crystal & space group & method & zero-frequency electronic refractive index & electronic part of the relative permittivity (εel) & Δn(λ → ∞) & birefringence (λ = 589 nm) & absorption threshold for vertical transitions at α = 1 μm⁻¹ [eV] \\
\hline
Rb2U2SnTe6 & C2/m & r2SCAN+rVV10 shifted to the HSE06 gap & 2.92 & 8.50 & 0.984 & 1.860 & 1.42 \\